Calculated properties

| formula | space group | theory | result |
|---|---|---|---|
| La₂Sc₂Sb₂P | I4/mmm | r2SCAN+rVV10 | unit cell volume (Z = 2) 386.3 Å³; volume per atom 27.59 Å³ |
| Ti3Mo2Cu | P4/mmm | DFT (LDA) | cell volume V (6 atoms) 87.15 Å³ |
| Mg₂NbB₆ | P6/mmm | DFT-r2SCAN | volume of the conventional unit cell (Z = 1) 84.96 Å³ |
| CoCu₃Ti₃Al | C222 | EAM (force field) | volume of the conventional unit cell 232.8 Å³; number of atoms in the cell 16 |